First-principles data

## cubic Zn5Si3P6Te2 in I-43m
r²SCANh results
magnetic moment per atom: 0.00 μB per atom

## orthorhombic SrFe2OS2 in Pmmn
r2SCAN results
magnetic moment per atom: 0.00 μB per atom